{"formula": "Y8Ge3TeSe4", "sg": "R-3m", "case": "S substituting for Se (site 1 of 2), 1 in 8", "xc": "DFT (r2SCAN)", "substitution energy [eV]": -0.50}
{"formula": "BaAuGe", "sg": "P213", "case": "point defect In(Au), 1 in 8", "xc": "SOGGA", "remark": "doubtful: it includes the strain energy of another functional's geometry", "substitution energy [eV]": 0.83}